Within WC, HfBaO2F2 (R3m, #160) is found to have a unit cell volume (hexagonal axes, Z = 3) of 257.8 Å³.
TiNb3C3Si (P3m1, #156) was studied in MACE-MPA-0 (machine-learned potential), where its unit cell volume equals 198.5 Å³ and its number of atoms in the cell equals 16.
Within MACE-MPA-0 (machine-learned potential), Li3Ge (Fm-3m, #225) is found to have a unit cell volume of 241.7 Å³ and a number of formula units Z of 4.
SnMnCu2S4 (Fmm2, #42) was studied in DFT (LDA), where its unit cell volume equals 612.6 Å³ and its number of formula units Z equals 4.
zinc-blende InSb (F-43m) was studied in DFT-r2SCAN, where its unit cell volume (8 atoms) equals 282.1 Å³.
Within DFT-r2SCAN, BaMg4GeSi2 (P4/mmm) is found to have a unit cell volume (8 atoms) of 182.9 Å³.
Sn5SrCl12 (C2/m, #12) was studied in r2SCAN+rVV10, where its unit cell volume (36 atoms) equals 1058 Å³.
Within MACE-MPA-0 (machine-learned potential), SrBaTe2 (P4/mmm, #123) is found to have a unit cell volume of 165.4 Å³, a number of formula units Z of 1 and a volume per atom of 41.34 Å³.
Within r2SCAN+D3(BJ), Ru2ZrGe (P4/mmm) is found to have a unit cell volume (Z = 1) of 60.08 Å³.
ordered Si0.25Ge0.75SSe (P1, #1) was studied in r2SCAN+D3(BJ), where its unit cell volume equals 311.2 Å³ and its number of atoms in the cell equals 12.
Within PBE+D3, CuPt-ordered GaInSb2 is found to have a unit cell volume (hexagonal axes) of 395.0 Å³ and a number of formula units Z of 3.
Within DFT-HSE06, Te8S (C2, #5) is found to have a unit cell volume of 650.7 Å³, a number of atoms in the cell of 18 and a volume per atom of 36.15 Å³.